Calculations on Li2PdAu (Fm-3m) with r²SCAN yield a phonon-limited resistivity at room temperature along the most conductive direction (r2SCAN) of 4.15 μΩ·cm, a r2SCAN electrical resistivity anisotropy ratio (max/min) of 1, a ρ_ph(77 K) from Ziman's formula with r2SCAN of 0.79 μΩ·cm, a temperature coefficient of the phonon-limited resistivity at room temperature in r2SCAN of 0.367 % per K, a τ_Drude (300 K, r2SCAN) of 20.7 fs and a Drude plasma frequency calculated with r2SCAN of 7.55 eV. Calculations on LaAs2 (P-1) with the RPA on formation and cohesion (on PBEsol's orbitals) (remark: from grey As) yield a formation energy from exact exchange plus RPA correlation (EXX+RPA) of -1.10 eV per atom. Calculations on NbVB₄ (P6/mmm) with r²SCAN yield a v_F (rms) of 6.18 10⁵ m/s. With r²SCAN, we obtain for Co₃AlO₆ (C2/m) a net magnetization of 0.00 Bohr magnetons per atom.